Computed values

r²SCAN run on GdInF6 (Fm-3m) finished: magnetisation = 0.52 T
r²SCAN + spin-orbit coupling run on La3Cu3Sb4 (I-43d), p-type transport (remark: The undoped crystal's own electrons and holes change the coefficient by 10 μV/K or more up to 10¹⁹ per cm³ at 600 K and up to 10²⁰ at 900 K, and the second set's often at heavier doping and lower temperature too. Those values, of which some even have their sign reversed, hang on the gap, and on giving electrons and holes the same relaxation time. r2SCAN usually makes a gap too narrow. HSE06 gives these bands a gap of 0.40 eV) finished: Seebeck coefficient at 900 K (doping 1e+18 per cm³) = -91 μV/K, Seebeck coefficient at 900 K (doping 1e+19 per cm³) = -17 μV/K, Seebeck coefficient at 900 K (doping 1e+20 per cm³) = 247 μV/K, Seebeck coefficient at 900 K (doping 1e+21 per cm³) = 113 μV/K
r²SCAN run on AgCrHfS4 (110) (Imma), a half layer of Ag termination above S finished: tensile surface stress averaged over directions = 0.4 N/m
HSE06 run on RbGaSbH (11-20) (P3m1), film 4.4 angstroms in thickness finished: surface electron affinity = 2.35 eV